Nb4B2SnAs (space group P-6m2); r²SCAN+SOC; density of states within about 0.2 eV of the Fermi energy: 0.380 states/eV per atom
KIrS$_{2}$ (space group P-3m1); DFT (PBEsol); electron effective mass: 0.43 m0
Mo$_{3}$W$_{2}$Ru (space group P4/mmm), on the lattice of Ta3W2Ru; SOGGA11; density of states within about 0.2 eV of the Fermi energy: 1.047 states/eV per atom
Ca$_{2}$FePtO$_{6}$ (space group P2$_{1}$/c); r²SCAN+U; mean Bader effective charge Q$_{B}$ of Ca: 1.61 e; mean Bader effective charge Q$_{B}$ of Fe: 1.93 e; mean Bader effective charge Q$_{B}$ of Pt: 1.75 e; mean Bader effective charge Q$_{B}$ of O: -1.15 e
Al3O3N (space group R-3m), interstitial B; r2SCAN meta-GGA; B binding energy (one added atom): -6.60 eV; ΔV$_{rel}$(B_i): 16.8 Å3; net cell magnetic moment change ΔM for one added B atom: 1 μ_B
Cu$_{5}$Al (space group P-62m); r2SCAN meta-GGA; intrinsic resistivity at 300 K: 3.6 micro-ohm cm
Eu$_{2}$H$_{3}$Cl (space group P-3m1); PBEsol+U (remark: without LO-TO splitting); highest-frequency Γ mode without LO–TO splitting: 1043 cm-1
C17H17O5P (space group P21); HSE06 hybrid DFT; calculated band gap: 2.85 eV
Ni4SnAs3 (space group P-6m2); r2SCAN meta-GGA; calculated band gap: 0.00 eV
zinc-blende GaAs, +6.75% shear strain between [001] and [110]; PET-OMAD-S (machine-learned potential); energy difference ΔE with respect to the unstrained lattice: 15.99 meV/atom; shearing stress (τ): 3.308 GPa
PuP$_{2}$ClO$_{8}$ (space group C2/m); r2SCAN meta-GGA; DOS at the Fermi level (SOC included): 0.16 per eV per atom
Sc$_{4}$CS$_{3}$ (space group P2/c); r2SCAN meta-GGA; magnetization M: 0.00 Bohr magnetons per atom
Au$_{4}$Cu$_{3}$ (space group I4/mmm); SevenNet-l3i5 (machine-learned potential) (remark: without LO-TO splitting); highest-frequency Γ mode without LO–TO splitting: 199 cm-1
Nb5P4 (space group I4/m); r2SCAN meta-GGA; unscreened Drude plasma energy: 2.42 eV; minimum Drude plasma frequency over polarization directions: 2.07 eV; lowest plasmon frequency: 20.49 eV; solar absorptance at zero transmittance: 47 %; visible light transmittance of a 10 nm film: 28 %; hyperbolic bandwidth: 0.00 eV
Au$_{5}$Zn$_{4}$Ge(1 1 0) surface (space group P4/mmm), 4.5 Å film; optPBE-vdW (remark: doubtful); density of states within about 0.2 eV of the Fermi energy: 0.306 states/eV per atom
cubic Na3PSe4 (space group I-43m); r²SCAN + spin-orbit coupling; intrinsic carrier concentration n$_{i}$ at T = 900 K: 9.5e+15 per cm³